zircon-type calcium chromate was studied in PET-OMAD-S (machine-learned potential), where its unit cell volume (Z = 4) equals 323.4 Å³ and its volume per atom equals 13.48 Å³.